Calculated properties

Ba2CrZrO6 (I4/mmm) was studied in r²SCAN+U, where its average QTAIM charge of Ba equals 1.57 e, its average QTAIM charge of Cr equals 2.10 e, its average QTAIM charge of Zr equals 2.59 e and its average QTAIM charge of O equals -1.31 e.
Ag3Mg2SnS6 (C2/m) was studied in r2SCAN meta-GGA, where its average QTAIM charge of Ag equals 0.56 e, its average QTAIM charge of Mg equals 1.70 e, its average QTAIM charge of Sn equals 1.65 e and its average QTAIM charge of S equals -1.12 e.
Li8PbSn2 (R-3m) was studied in r2SCAN meta-GGA, where its average QTAIM charge of Li equals 0.85 e, its average QTAIM charge of Pb equals -2.69 e and its average QTAIM charge of Sn equals -2.05 e.
Within r2SCAN meta-GGA, double perovskite Sr2CaTeO6 is found to have an average QTAIM charge of Sr of 1.63 e, an average QTAIM charge of Ca of 1.58 e, an average QTAIM charge of Te of 3.43 e and an average QTAIM charge of O of -1.38 e.
BaMgSnAs2 (Cmc2_1) was studied in r²SCAN+rVV10, where its average QTAIM charge of Ba equals 1.36 e, its average QTAIM charge of Mg equals 1.60 e, its average QTAIM charge of Sn equals 0.35 e and its average QTAIM charge of As equals -1.65 e.
Within r²SCAN+rVV10, La2Ni2Te (P-6m2) is found to have an average QTAIM charge of La of 1.48 e, an average QTAIM charge of Ni of -0.86 e and an average QTAIM charge of Te of -1.25 e.
Cu2TiS3 (C2/m) was studied in r2SCAN meta-GGA, where its average QTAIM charge of Cu equals 0.50 e, its average QTAIM charge of Ti equals 1.78 e and its average QTAIM charge of S equals -0.92 e.
CaNi2Cu (R-3m) was studied in r2SCAN meta-GGA, where its average QTAIM charge of Ca equals 1.30 e, its average QTAIM charge of Ni equals -0.50 e and its average QTAIM charge of Cu equals -0.30 e.
Within r²SCAN+U, Ni2ScTaO6 (R3) is found to have an average QTAIM charge of Ni of 1.32 e, an average QTAIM charge of Sc of 2.13 e, an average QTAIM charge of Ta of 3.02 e and an average QTAIM charge of O of -1.30 e.
RaLuAgS3 (C2/m) was studied in r2SCAN meta-GGA, where its average QTAIM charge of Ag equals 0.38 e, its average QTAIM charge of Ra equals 1.50 e, its average QTAIM charge of Lu equals 2.02 e and its average QTAIM charge of S equals -1.30 e.
SrMg4In8 (I4/mmm) was studied in r2SCAN meta-GGA, where its average QTAIM charge of Sr equals 1.37 e, its average QTAIM charge of Mg equals 1.43 e and its average QTAIM charge of In equals -0.89 e.
Within r²SCAN+rVV10, C6H3OP (Pnma) is found to have an average QTAIM charge of C of -0.48 e, an average QTAIM charge of P of 3.53 e and an average QTAIM charge of O of -1.50 e.